DFT results

crystal, symmetry, system, experiment, functional, direction-averaged μe at room temperature [cm²/Vs], "hole mobility at room temperature averaged over x, y and z [cm²/Vs]"
zinc-blende GaP, F-43m, at 1 GPa, "GaP (zincblende, F-43m) at ambient pressure: electron mobility = 160 cm²/(V s) (300 K, drift mobility), hole mobility = 150 cm²/(V s) (300 K)", PBEsol on HSE06 bands+SOC, 286.4, 249.6